Computed values

[DFT-r2SCAN] La2Ti3O9 in P4/mmm: cell volume = 176.5 Å³, number of formula units Z = 1
[PET-OMat-S (machine-learned potential)] TiTa3Nb2C3 in Cm, no. 8: unit cell volume (18 atoms) = 250.7 Å³, volume per atom = 13.93 Å³
[PET-OMAD-S (machine-learned potential)] Mg3ZnSe2S2 in Cm, no. 8: unit cell volume = 374.1 Å³, number of atoms in the cell = 16
[DFT-r2SCAN] Ga2S3 in C2/m, no. 12: volume of the conventional unit cell = 389.6 Å³, number of atoms in the cell = 20
[PET-OMat-S (machine-learned potential)] HfTiO4 in P2_1, no. 4: volume of the unit cell = 129.8 Å³, number of atoms in the cell = 12
[DFT-r2SCAN] ZnCd3Se4 in Amm2, no. 38: conventional cell volume = 457.7 Å³, number of formula units Z = 2
[DFT-PBE] ScInAl2N4 in P-42m, no. 111: unit cell volume = 102.8 Å³, number of formula units Z = 1
[r²SCAN+U] Tb3NiAlO7 in P6_3, no. 173: unit cell volume (Z = 2) = 290.2 Å³